DFT results

With r2SCAN meta-GGA, we obtain for Pd2Ag (I4/mmm, no. 139) a ρ × λ (worst axis) of 13.6 ×10⁻¹⁶ Ω m².
With r2SCAN+rVV10, we obtain for Cr(111) [Im-3m] on top of CaCd2Sb2(0001) [P-3m1] a shortest nearest-neighbour distance across the interface of 2.64 Å and an interface dipole of -0.06 eV.